Simulation summary

At the r²SCAN level, LaCoO3 (lanthanum cobalt oxide) in No. 62 shows a magnetic moment of 0.40 μB/atom. As measured, LaCoO3 (phase not stated) has a saturation moment per atom of 0.14 μB (film, 10 K, epitaxially strained on LSAT(111)). At the HSEsol level, hexagonal F6GeK2 in No. 186 shows a magnetic moment of 0.00 μB/atom. According to r²SCAN, WCoSi in Ama2 has a magnetic moment of 0.00 μB/atom. At the r²SCAN level, Y2HgS4 in Fd-3m shows a magnetic moment of 0.00 μB/atom. According to r²SCAN, YZrS2 (yttrium zirconium sulfide) in No. 166 has a magnetic moment of 0.00 μB/atom. According to HSE06, zinc-blende OSr has a magnetic moment of 0.00 μB/atom. According to r²SCAN+rVV10, rock-salt SbSn has a magnetic moment of 0.00 μB/atom. At the PBE level, Ca2FeN2 (calcium iron nitride) in No. 12 shows a magnetic moment of 0.00 μB/atom. At the r²SCAN level, B3Dy3Na2O10 in No. 8 (remark: 4f moments left out) shows a magnetic moment of 0.00 μB/atom. According to PBE, I2O2W in No. 15 has a magnetic moment of 0.00 μB/atom. At the r²SCAN+rVV10 level, Cs2Po in No. 136 shows a magnetic moment of 0.00 μB/atom. At the r²SCAN level, HfVC in P4/nmm shows a magnetic moment of 0.00 μB/atom.